Simulation summary

| formula | symmetry | method | result |
|---|---|---|---|
| K2Lu(CO3)(PO4) | P2_1/m | r²SCAN | main component V_zz of the EFG tensor at K -1.34 ×10²¹ V/m²; EFG asymmetry parameter η at the K site 0.71; magnitude of the K quadrupole coupling constant 1.96 MHz; frequency of the uppermost K NQR line 1.06 MHz; main component V_zz of the EFG tensor at Lu 6.39 ×10²¹ V/m²; EFG asymmetry parameter η at the Lu site 0.57 |
| KVO2(SO4)·3H2O | P21 | r²SCAN | main component V_zz of the EFG tensor at K 1.33 ×10²¹ V/m²; EFG asymmetry parameter η at the K site 0.88; magnitude of the K quadrupole coupling constant 1.94 MHz; frequency of the uppermost K NQR line 1.09 MHz; main component V_zz of the EFG tensor at V -7.51 ×10²¹ V/m²; EFG asymmetry parameter η at the V site 0.94 |
| Ir2Cu2Zn3 | P-1 | r²SCAN | main component V_zz of the EFG tensor at Cu 1.49 ×10²¹ V/m²; EFG asymmetry parameter η at the Cu site 0.50; magnitude of the Cu quadrupole coupling constant 7.92 MHz; frequency of the uppermost Cu NQR line 4.12 MHz |
| SnWF6 | C2/c | r2SCAN+U | main component V_zz of the EFG tensor at Sn -15.7 ×10²¹ V/m²; EFG asymmetry parameter η at the Sn site 0.26; main component V_zz of the EFG tensor at W 18.8 ×10²¹ V/m²; EFG asymmetry parameter η at the W site 0.44 |
| LaGa2AlS6 | C2/c | r²SCAN | main component V_zz of the EFG tensor at La -15.1 ×10²¹ V/m²; EFG asymmetry parameter η at the La site 0.55; magnitude of the La quadrupole coupling constant 75.2 MHz; frequency of the uppermost La NQR line 15.6 MHz; main component V_zz of the EFG tensor at Ga -5.03 ×10²¹ V/m²; EFG asymmetry parameter η at the Ga site 0.51 |
| Sc2MgRu | P4/mmm | r²SCAN | main component V_zz of the EFG tensor at Sc 1.21 ×10²¹ V/m²; EFG asymmetry parameter η at the Sc site 0.00; magnitude of the Sc quadrupole coupling constant 6.41 MHz; frequency of the uppermost Sc NQR line 1.37 MHz; main component V_zz of the EFG tensor at Mg -0.09 ×10²¹ V/m²; EFG asymmetry parameter η at the Mg site 0.00 |
| Cs2NiFe(CN)6 | Fm-3m | r²SCAN | main component V_zz of the EFG tensor at Cs 0.00 ×10²¹ V/m²; main component V_zz of the EFG tensor at Ni 0.00 ×10²¹ V/m²; main component V_zz of the EFG tensor at Fe 0.00 ×10²¹ V/m²; main component V_zz of the EFG tensor at C -5.98 ×10²¹ V/m²; EFG asymmetry parameter η at the C site 0.00; main component V_zz of the EFG tensor at N -5.30 ×10²¹ V/m² |
| Ta2Ni5 | Ibam | r²SCAN | main component V_zz of the EFG tensor at Ta -16.5 ×10²¹ V/m²; EFG asymmetry parameter η at the Ta site 0.34; magnitude of the Ta quadrupole coupling constant 1265 MHz; frequency of the uppermost Ta NQR line 268 MHz |
| PbCuTe2O7 | Pbcm | r2SCAN+U | main component V_zz of the EFG tensor at Pb -11.5 ×10²¹ V/m²; EFG asymmetry parameter η at the Pb site 0.01; main component V_zz of the EFG tensor at Cu -13.8 ×10²¹ V/m²; EFG asymmetry parameter η at the Cu site 0.07; magnitude of the Cu quadrupole coupling constant 73.5 MHz; frequency of the uppermost Cu NQR line 36.8 MHz |
| Y2Ag2Te3S | Cm | r2SCAN+rVV10 | main component V_zz of the EFG tensor at Ag 5.11 ×10²¹ V/m²; EFG asymmetry parameter η at the Ag site 0.27; main component V_zz of the EFG tensor at S 4.62 ×10²¹ V/m²; EFG asymmetry parameter η at the S site 0.37; magnitude of the S quadrupole coupling constant 7.76 MHz; frequency of the uppermost S NQR line 3.97 MHz |
| Co5Pd | C2/m | r²SCAN | main component V_zz of the EFG tensor at Pd 1.59 ×10²¹ V/m²; EFG asymmetry parameter η at the Pd site 0.30; magnitude of the Pd quadrupole coupling constant 25.3 MHz; frequency of the uppermost Pd NQR line 7.46 MHz |
| RaCr5Se8 | C2/m | r²SCAN | main component V_zz of the EFG tensor at Ra 30.3 ×10²¹ V/m²; EFG asymmetry parameter η at the Ra site 0.55 |
| Zr6RhGa | R-3 | r²SCAN | main component V_zz of the EFG tensor at Ga -0.96 ×10²¹ V/m²; EFG asymmetry parameter η at the Ga site 0.00; magnitude of the Ga quadrupole coupling constant 3.96 MHz; frequency of the uppermost Ga NQR line 1.98 MHz |
| CaMnF5 | C2/c | r2SCAN+U | main component V_zz of the EFG tensor at Ca 1.08 ×10²¹ V/m²; EFG asymmetry parameter η at the Ca site 0.88; magnitude of the Ca quadrupole coupling constant 1.06 MHz; frequency of the uppermost Ca NQR line 0.209 MHz; main component V_zz of the EFG tensor at Mn -6.85 ×10²¹ V/m²; EFG asymmetry parameter η at the Mn site 0.72 |
| IrPdGa2 | P4/mmm | r²SCAN | main component V_zz of the EFG tensor at Pd 4.00 ×10²¹ V/m²; EFG asymmetry parameter η at the Pd site 0.00; magnitude of the Pd quadrupole coupling constant 63.8 MHz; frequency of the uppermost Pd NQR line 19.1 MHz; main component V_zz of the EFG tensor at Ga -2.20 ×10²¹ V/m²; EFG asymmetry parameter η at the Ga site 0.00 |
| Mn3TeO8 | Cmc2_1 | r2SCAN+U | main component V_zz of the EFG tensor at Te 6.11 ×10²¹ V/m²; EFG asymmetry parameter η at the Te site 0.69 |
| C12H12Br4CuN2 | P-1 | r2SCAN+rVV10 | main component V_zz of the EFG tensor at N -5.35 ×10²¹ V/m²; EFG asymmetry parameter η at the N site 0.13; magnitude of the N quadrupole coupling constant 2.64 MHz; frequency of the uppermost N NQR line 2.07 MHz; main component V_zz of the EFG tensor at Cu -3.99 ×10²¹ V/m²; EFG asymmetry parameter η at the Cu site 0.14 |
| LaCu3Se3 | P-31m | r²SCAN | main component V_zz of the EFG tensor at La -1.59 ×10²¹ V/m²; EFG asymmetry parameter η at the La site 0.00; magnitude of the La quadrupole coupling constant 7.94 MHz; frequency of the uppermost La NQR line 1.70 MHz; main component V_zz of the EFG tensor at Cu -1.06 ×10²¹ V/m²; EFG asymmetry parameter η at the Cu site 0.88 |
| KC6OF5·2H2O | C2/c | r2SCAN+rVV10 | main component V_zz of the EFG tensor at K -1.77 ×10²¹ V/m²; EFG asymmetry parameter η at the K site 0.77; magnitude of the K quadrupole coupling constant 2.58 MHz; frequency of the uppermost K NQR line 1.41 MHz |
| AgVTe4 | C2/m | r2SCAN+rVV10 | main component V_zz of the EFG tensor at Ag -12.9 ×10²¹ V/m²; EFG asymmetry parameter η at the Ag site 0.02; main component V_zz of the EFG tensor at V -5.08 ×10²¹ V/m²; EFG asymmetry parameter η at the V site 0.42; magnitude of the V quadrupole coupling constant 6.39 MHz; frequency of the uppermost V NQR line 1.34 MHz |
| Sr3GaBi | C2/m | r2SCAN+rVV10 | main component V_zz of the EFG tensor at Ga -2.29 ×10²¹ V/m²; EFG asymmetry parameter η at the Ga site 0.17; magnitude of the Ga quadrupole coupling constant 9.46 MHz; frequency of the uppermost Ga NQR line 4.76 MHz; main component V_zz of the EFG tensor at Bi 16.4 ×10²¹ V/m²; EFG asymmetry parameter η at the Bi site 0.50 |
| Ba5Mg2 | Ibam | r²SCAN | main component V_zz of the EFG tensor at Mg 0.58 ×10²¹ V/m²; EFG asymmetry parameter η at the Mg site 0.78; magnitude of the Mg quadrupole coupling constant 2.81 MHz; frequency of the uppermost Mg NQR line 0.771 MHz |
| Ca2CdSb2 | Pnma | r2SCAN+rVV10 | main component V_zz of the EFG tensor at Cd 5.57 ×10²¹ V/m²; EFG asymmetry parameter η at the Cd site 0.42 |
| GaGe2Si | I-42d | r²SCAN | main component V_zz of the EFG tensor at Ga 1.96 ×10²¹ V/m²; EFG asymmetry parameter η at the Ga site 0.00; magnitude of the Ga quadrupole coupling constant 8.11 MHz; frequency of the uppermost Ga NQR line 4.06 MHz; main component V_zz of the EFG tensor at Ge -0.95 ×10²¹ V/m²; EFG asymmetry parameter η at the Ge site 0.08 |
| K3SrMg2Cl9 | P-3m1 | r2SCAN+rVV10 | main component V_zz of the EFG tensor at Sr -4.08 ×10²¹ V/m²; EFG asymmetry parameter η at the Sr site 0.00; magnitude of the Sr quadrupole coupling constant 30.1 MHz; frequency of the uppermost Sr NQR line 5.02 MHz; main component V_zz of the EFG tensor at Mg 0.077 ×10²¹ V/m²; EFG asymmetry parameter η at the Mg site 0.00 |
| La2MnCuN | P4/mmm | r²SCAN | main component V_zz of the EFG tensor at La -23.8 ×10²¹ V/m²; EFG asymmetry parameter η at the La site 0.02; magnitude of the La quadrupole coupling constant 118 MHz; frequency of the uppermost La NQR line 25.4 MHz; main component V_zz of the EFG tensor at Mn -16.2 ×10²¹ V/m²; EFG asymmetry parameter η at the Mn site 0.00 |
| ScTaV2O6 | R3 | r2SCAN+U | main component V_zz of the EFG tensor at Sc 1.07 ×10²¹ V/m²; EFG asymmetry parameter η at the Sc site 0.00; magnitude of the Sc quadrupole coupling constant 5.71 MHz; frequency of the uppermost Sc NQR line 1.22 MHz; main component V_zz of the EFG tensor at Ta 3.30 ×10²¹ V/m²; EFG asymmetry parameter η at the Ta site 0.00 |
| Ga2(TeO3)3·3H2O | R3c | r²SCAN | main component V_zz of the EFG tensor at Te -45.7 ×10²¹ V/m²; EFG asymmetry parameter η at the Te site 0.17 |
| Cu3TaSe2S2 | Cmm2 | r²SCAN | main component V_zz of the EFG tensor at Ta 2.58 ×10²¹ V/m²; EFG asymmetry parameter η at the Ta site 0.65; magnitude of the Ta quadrupole coupling constant 198 MHz; frequency of the uppermost Ta NQR line 40.4 MHz; main component V_zz of the EFG tensor at Se -7.40 ×10²¹ V/m²; EFG asymmetry parameter η at the Se site 0.14 |
| ZnFeP2O7 | P-1 | r2SCAN+U | main component V_zz of the EFG tensor at Zn -5.26 ×10²¹ V/m²; EFG asymmetry parameter η at the Zn site 0.78; magnitude of the Zn quadrupole coupling constant 15.5 MHz; frequency of the uppermost Zn NQR line 4.26 MHz; main component V_zz of the EFG tensor at Fe 11.3 ×10²¹ V/m²; EFG asymmetry parameter η at the Fe site 0.61 |
| NbNiZn2 | P4/mmm | r²SCAN | main component V_zz of the EFG tensor at Nb 6.26 ×10²¹ V/m²; EFG asymmetry parameter η at the Nb site 0.00; magnitude of the Nb quadrupole coupling constant 48.5 MHz; frequency of the uppermost Nb NQR line 8.08 MHz; main component V_zz of the EFG tensor at Ni 0.77 ×10²¹ V/m²; EFG asymmetry parameter η at the Ni site 0.00 |
| La4GaGe2 | I-42d | r²SCAN | main component V_zz of the EFG tensor at La -8.90 ×10²¹ V/m²; EFG asymmetry parameter η at the La site 0.10; magnitude of the La quadrupole coupling constant 44.3 MHz; frequency of the uppermost La NQR line 9.49 MHz; main component V_zz of the EFG tensor at Ga -0.74 ×10²¹ V/m²; EFG asymmetry parameter η at the Ga site 0.00 |